Simulation summary

1. MnGeSe3 in P21/m: HSE calculated band-gap energy 0.00 eV
2. CrB-type tungsten monoboride, uniaxially strained by +2.4% along [010], zero transverse strain: HISS calculated band-gap energy 0.00 eV; vs experiment: unstrained WB (β, orthorhombic Bf CrB-type, Cmcm): band gap 0 eV (metallic, no gap)